DFT results

Q: What does vdW-DF3-opt1 give for BaB2SiS6 (space group P1)?
A: The conventional cell volume (10 atoms) is 187.6 Å³.

Q: What does r²SCAN+U+rVV10 give for K2Mn3Br8 (space group C2/m)?
A: The cell volume is 811.7 Å³, the number of atoms in the cell is 26 and the volume per atom is 31.22 Å³.

Q: What does PBEsol give for Lu2AlGaO6 (space group R3)?
A: The volume of the conventional unit cell (hexagonal axes, 30 atoms) is 320.1 Å³.

Q: What does r2SCAN give for NaYIr3Si3 (space group P4/nmm)?
A: The unit cell volume (Z = 2) is 277.3 Å³.